As2P [C2/m], at 600 K / r2SCAN+rVV10 / κ_L along a in a single 100 nm grain 0.99 W m-1 K-1 / b-axis lattice thermal conductivity of a single 100 nm grain 8.9 W m-1 K-1 / c-axis κ_ph within one 100 nm crystallite 1.2 W m-1 K-1
BaC₄O₄ [I4/mcm, no. 140], at 300 K / r²SCAN / κ_L along a in a single 100 nm grain 2.1 W m-1 K-1 / b-axis lattice thermal conductivity of a single 100 nm grain 2.1 W m-1 K-1 / c-axis κ_ph within one 100 nm crystallite 3.0 W m-1 K-1
RbNaPb₂As₂ [P3m1, no. 156], at 300 K / r2SCAN+rVV10 / κ_L along a in a single 100 nm grain 1.2 W m-1 K-1 / b-axis lattice thermal conductivity of a single 100 nm grain 1.2 W m-1 K-1 / c-axis κ_ph within one 100 nm crystallite 0.62 W m-1 K-1
NiCr3S6 [R-3], at 300 K / r²SCAN (remark: metallic, and in good metals electrons carry most of the heat; the lattice part leaves out scattering by electrons, so may be too high) / κ_L along a in a single 100 nm grain 4.3 W m-1 K-1 / b-axis lattice thermal conductivity of a single 100 nm grain 4.3 W m-1 K-1 / c-axis κ_ph within one 100 nm crystallite 2.0 W m-1 K-1
α-PbO2-type ZnF₂, at 300 K / r²SCAN / κ_L along a in a single 100 nm grain 3.9 W m-1 K-1 / b-axis lattice thermal conductivity of a single 100 nm grain 3.9 W m-1 K-1 / c-axis κ_ph within one 100 nm crystallite 4.5 W m-1 K-1
Na₄IrO₄ [I4/m, no. 87], at 300 K / r²SCAN / κ_L along a in a single 100 nm grain 3.5 W m-1 K-1 / b-axis lattice thermal conductivity of a single 100 nm grain 3.5 W m-1 K-1 / c-axis κ_ph within one 100 nm crystallite 3.3 W m-1 K-1
Sc₂Te [Pnma, no. 62], at 300 K / r²SCAN (remark: metallic, and in good metals electrons carry most of the heat; the lattice part leaves out scattering by electrons, so may be too high) / κ_L along a in a single 100 nm grain 1.1 W m-1 K-1 / b-axis lattice thermal conductivity of a single 100 nm grain 2.0 W m-1 K-1 / c-axis κ_ph within one 100 nm crystallite 1.5 W m-1 K-1
Cu₂InAlS₄ [I4̄, no. 82], at 300 K / r²SCAN / κ_L along a in a single 100 nm grain 2.6 W m-1 K-1 / b-axis lattice thermal conductivity of a single 100 nm grain 2.6 W m-1 K-1 / c-axis κ_ph within one 100 nm crystallite 2.4 W m-1 K-1
CdGaSbTe [R3m, no. 160], at 600 K / r2SCAN+rVV10 / κ_L along a in a single 100 nm grain 2.2 W m-1 K-1 / b-axis lattice thermal conductivity of a single 100 nm grain 2.2 W m-1 K-1 / c-axis κ_ph within one 100 nm crystallite 1.6 W m-1 K-1
Ge₂TeSe [Pmc2₁, no. 26], at 300 K / r2SCAN+rVV10 / κ_L along a in a single 100 nm grain 2.6 W m-1 K-1 / b-axis lattice thermal conductivity of a single 100 nm grain 1.8 W m-1 K-1 / c-axis κ_ph within one 100 nm crystallite 0.90 W m-1 K-1
delafossite CuCoO₂, at 300 K / r2SCAN+U / κ_L along a in a single 100 nm grain 48 W m-1 K-1 / b-axis lattice thermal conductivity of a single 100 nm grain 48 W m-1 K-1 / c-axis κ_ph within one 100 nm crystallite 43 W m-1 K-1
AsSe₂ [C2, no. 5], at 300 K / r2SCAN+rVV10 / κ_L along a in a single 100 nm grain 1.2 W m-1 K-1 / b-axis lattice thermal conductivity of a single 100 nm grain 1.1 W m-1 K-1 / c-axis κ_ph within one 100 nm crystallite 0.54 W m-1 K-1